rock salt YbP; DFT-r2SCAN; interband ε2 (3 eV) 4.9; interband ε2 (5 eV) 6.3
Y2CuAu3Ge4 (P-4m2); DFT-r2SCAN; interband ε2 (0.5 eV) 49; interband ε2 (0.75 eV) 32; interband ε2 (1 eV) 23; interband ε2 (1.25 eV) 32; interband ε2 (1.5 eV) 32; interband ε2 (2 eV) 23
TiTa2Al2 (#127); DFT-r2SCAN; interband ε2 (0.5 eV) 29; interband ε2 (0.75 eV) 29; interband ε2 (1 eV) 24; interband ε2 (1.25 eV) 20; interband ε2 (1.5 eV) 20; interband ε2 (2 eV) 16
MgNiGa2 (Cmcm); DFT-r2SCAN; interband ε2 (3 eV) 20; interband ε2 (5 eV) 7.3
SrAl(PO4)2 (P-3m1); DFT-r2SCAN; interband ε2 (0.5 eV) 7.4; interband ε2 (0.75 eV) 2.3; interband ε2 (1 eV) 1.2; interband ε2 (1.25 eV) 0.23; interband ε2 (1.5 eV) 0.22; interband ε2 (2 eV) 0.63
Ba4AuZn (#123); r2SCAN+rVV10; interband ε2 (0.5 eV) 29; interband ε2 (0.75 eV) 28; interband ε2 (1 eV) 27; interband ε2 (1.25 eV) 22; interband ε2 (1.5 eV) 16; interband ε2 (2 eV) 8.3
Mg5PdPt4 (P4/mmm); DFT-r2SCAN; interband ε2 (3 eV) 9.2; interband ε2 (5 eV) 4.7
Ti10Al3Sb3 (#189); DFT-r2SCAN; interband ε2 (0.5 eV) 44; interband ε2 (0.75 eV) 39; interband ε2 (1 eV) 37; interband ε2 (1.25 eV) 35; interband ε2 (1.5 eV) 29; interband ε2 (2 eV) 20
Ba2AuGaN (#11); r2SCAN+rVV10; interband ε2 (3 eV) 7.2; interband ε2 (5 eV) 5.0
CaPd2Zn2 (#139); DFT-r2SCAN; interband ε2 (0.5 eV) 67; interband ε2 (0.75 eV) 68; interband ε2 (1 eV) 46; interband ε2 (1.25 eV) 31; interband ε2 (1.5 eV) 19; interband ε2 (2 eV) 11
TiCuGe2 (P4/nmm); DFT-r2SCAN; interband ε2 (3 eV) 20; interband ε2 (5 eV) 11
Ca4IrAg (#15); DFT-r2SCAN; interband ε2 (3 eV) 5.2; interband ε2 (5 eV) 3.6